Computed values

strontium calcium lead oxide (SrCaPb2O6) [Pmc21, no. 26] was studied in r2SCAN+rVV10, where its unit cell volume equals 281.5 Å³ and its number of formula units Z equals 2.

Within PET-MAD-S 1.6+D3(BJ) (machine-learned potential), Ga4Tl4S3Se5 [P3m1, no. 156] is found to have a volume of the unit cell of 421.5 Å³ and a number of atoms in the cell of 16.

GeSnSTe [R3m, no. 160] was studied in DFT-PBEsol, where its unit-cell volume (hexagonal axes) equals 600.2 Å³ and its number of formula units Z equals 6.

Within r2SCAN+rVV10, (C10H10N2)(C4O4) [P-1, no. 2] is found to have a volume of the unit cell of 273.0 Å³ and a number of formula units Z of 1.

Within DFT-r2SCAN, Na3Ir3Se5S [Cm] is found to have a conventional cell volume of 480.2 Å³ and a number of formula units Z of 2.

Within DFT-r2SCAN, Sn5CdTeS5 [Cm, no. 8] is found to have a unit cell volume (Z = 2) of 636.6 Å³ and a volume per atom of 26.53 Å³.

Within r2SCAN+rVV10, zinc cobalt sulfide (ZnCoS2) [I-42d, no. 122] is found to have a conventional cell volume (16 atoms) of 297.6 Å³ and a volume per atom of 18.60 Å³.

Sr2ZrSe4 [Pbam] was studied in DFT-r2SCAN, where its unit cell volume (14 atoms) equals 400.5 Å³.

Within DFT-PBEsol, CdNa2SiS3Te [Cm, no. 8] is found to have a conventional cell volume (16 atoms) of 395.7 Å³ and a volume per atom of 24.73 Å³.

Sr4HgAl6O14 [I-42m] was studied in DFT-r2SCAN, where its volume of the conventional unit cell (Z = 2) equals 829.0 Å³ and its volume per atom equals 16.58 Å³.

BiSbF6 [Cm] was studied in PBE0, where its volume of the conventional unit cell equals 271.0 Å³, its number of formula units Z equals 2 and its volume per atom equals 16.94 Å³.

strontium rhodium fluoride (SrRhF6) [R-3, no. 148] was studied in CHGNet 0.3.0 (machine-learned potential), where its volume of the conventional unit cell (hexagonal axes, Z = 3) equals 393.6 Å³ and its volume per atom equals 16.40 Å³.